At the DFT-HSE06 level, C6H6ClCuNO3 (P-1) shows a magnitude of the largest Cu magnetic moment within atomic spheres of 0.78 μB.

At the DFT-r2SCAN level, Mn4Ti5 (P-3m1) shows a DOS(EF) of 0.83 per eV per atom.